Computed values

When ordered Hf5Ta0.5Nb0.5Si10As2 (space group P-1, triclinic) is calculated with DFT (r2SCAN), the volume per atom is 16.4 Å³/atom.
We ran r2SCAN+U on CoTi(SO4)3 (space group Cc, monoclinic) and found that its energy separation to the next valence band of the same spin is 0.01 eV.
We ran DFT (r2SCAN) on Mg2TiWN4 (space group I-4m2, tetragonal) and found that its ΔH_f is -1.15 eV atom⁻¹.
We ran DFT (r2SCAN) on Sr2YBiSe5 (space group Cmc2_1, orthorhombic) and found that its ΔH_f is -1.76 eV atom⁻¹.
We ran DFT (r2SCAN) on Hf2Rh3In2 (space group R-3m, rhombohedral) and found that its B_0 is 148 GPa.
When ordered Ta0.5Nb0.5Ru2 (space group P-3m1, trigonal) (lattice fixed to that of TaNbCo4) is calculated with DFT (r2SCAN), the average nearest-neighbor distance is 2.493 Å and the mean distance between the ruthenium site and the 6 closest atoms is 2.409 Å.
When Rb3K3CrBr8 (space group C2/m, monoclinic) is calculated with r2SCAN+U+rVV10 shifted to the HSE06 gap, the n(589 nm) for E ⊥ bc is 1.59, the n_b(589 nm) is 1.61 and the refractive index along the c axis at 589 nm is 1.62.
When CsF2 (space group I4/mmm) is calculated with hybrid DFT (HSE06), the computed E_g is 4.41 eV.
We ran hybrid DFT (HSE06) on P-phase NaNbO3 (space group Pbcm) (on the r2SCAN structure) and found that its computed E_g is 3.85 eV. Measurements on NaNbO3 (Pbcm) find a band gap of 3.45 eV (orthorhombic perovskite).
When CuIn2SnBi (space group P3m1) is calculated with MS2 (remark: doubtful: it includes the strain energy of another functional's geometry), the ΔH_f is 0.07 eV atom⁻¹.
We ran r2SCAN+rVV10 on cubic TiW (100) [bcc (100)]/hexagonal AlN (10-10) (remark: this method failed a lab check: work of separation) and found that its work of separation is 2.79 J/m2.
When La2Mn2O3Te2 (space group I4/mmm, tetragonal) (-2.4% equibiaxial strain in (100)) is calculated with LDA+U, the largest single-site spin moment (m_max) is 4.439 μB.
We ran DFT (r2SCAN) on Ag6InO8(NO3) (space group Fmm2, orthorhombic) and found that its plasma frequency ω_p is 1.50 eV, its root-mean-square Fermi velocity is 1.81 ×10⁵ m/s, its ρλ is 43.0 ×10⁻¹⁶ Ω m², its smallest principal plasma frequency is 1.35 eV, its Drude plasma energy (maximum over directions) is 1.68 eV and its best-axis ρλ is 37.1 ×10⁻¹⁶ Ω m².
When ordered Ge0.4375Si0.5625 (space group P1, triclinic) is calculated with DFT (r2SCAN), the convex hull distance ΔE_hull is 8 meV/atom, the cohesive energy (E_coh) is 4.31 eV atom⁻¹ and the crystallographic density D_x is 3.73 g/cc.
When potassium manganese phosphate (space group P-1, triclinic) is calculated with r2SCAN+U, the convex hull distance ΔE_hull is 0.0 meV/atom and the crystallographic density D_x is 2.99 g/cc. Experimentally, KMnPO4 (phase not stated) has a density of 3.2 g/cm³ (single crystal, 293 K).
When the tetragonal Nb5Ge3 (101)/orthorhombic ZnGeN2 (010) interface is calculated with r2SCAN+rVV10 with HSE06 band edges (remark: this method failed a lab check: a barrier's change between two metals on one substrate), the barrier height Φ_Bn is 0.901 eV and the barrier height Φ_Bp is 2.36 eV.
We ran DFT (r2SCAN) on Sr2CuGa3Al4 (space group P-4m2, tetragonal) and found that its mean interband ε″ (800–2500 nm) is 27.
We ran DFT (r2SCAN) on Sc3TaMn8 (space group P1) and found that its volume per atom is 15.9 Å³/atom.
We ran r2SCAN+D3(BJ)-ATM+SOC on AgPtB (space group P-3m1) (-3% uniaxial strain along [11-20], other dimensions held) (remark: doubtful: the cells may differ in a second way, such as a distortion that only some of them made, so their differences needn't come from the stated change) and found that its density of states within about 0.4 eV of the Fermi energy is 0.353 states/eV per atom.
When HfZr2Pt9 (space group P4/mmm) is calculated with DFT (r2SCAN), the modulus of the zirconium nuclear quadrupole coupling e²Qq/h is 0.679 MHz and the highest Zr NQR frequency is 0.204 MHz.
We ran r2SCAN + SOC on vanadium diarsenide (space group C2/m, monoclinic) (remark: The undoped crystal's own electrons and holes change the coefficient by 10 μV/K or more up to 10²¹ per cm³ at 300 K, up to 10²¹ at 600 K and up to 10²¹ at 900 K, and the second set's often at heavier doping and lower temperature too. Those values, of which some even have their sign reversed, hang on the overlap, and on giving electrons and holes the same relaxation time. r2SCAN can close a real gap. HSE06 gives these bands no gap) and found that its intrinsic S at room temperature is -22 μV K⁻¹, its intrinsic S at 600 K is -27 μV K⁻¹ and its intrinsic S at 900 K is -15 μV K⁻¹.
When BaYAuTe3 (space group Pnma) is calculated with r2SCAN+rVV10, the volume per atom is 31.7 Å³/atom.
When hole-type charge carriers in Mg2Ga2S5 (space group P-3m1, trigonal) is calculated with r2SCAN + SOC, the Seebeck coefficient (1e+18 cm⁻³ doping, 600 K) is 707 μV K⁻¹, the Seebeck coefficient (1e+19 cm⁻³ doping, 600 K) is 509 μV K⁻¹, the Seebeck coefficient (1e+20 cm⁻³ doping, 600 K) is 311 μV K⁻¹ and the Seebeck coefficient (1e+21 cm⁻³ doping, 600 K) is 114 μV K⁻¹.
We ran r2SCAN + SOC on NaMgCrF6 (space group P-31c, trigonal) and found that its magnetic anisotropy constant K is 0.059 MJ/m³, its anisotropy energy E_ani is 0.041 meV per magnetic atom and its total spin magnetisation (μ₀M_spin) is 0.31 T.